With an optimally tuned hybrid (PBE-based), we obtain for Cu2InAlTe4 [I-4, No. 82] an optimally tuned αSR of 31.6 % and a spread of the Wannier function used for tuning of 3.21 Å². Calculations on Ge(OH)Cl [C2/m, No. 12] with an optimally tuned hybrid (PBE-based) yield an optimally tuned αSR of 36.4 % and a spread of the Wannier function used for tuning of 1.61 Å².